First-principles data

According to r2SCAN+rVV10, demicheleite-(I) (bismuth sulfide iodide) has a me* along b of 0.24 mₑ, a me* along c of 0.40 mₑ and an electron mass parallel to the a-axis of 1.4 mₑ.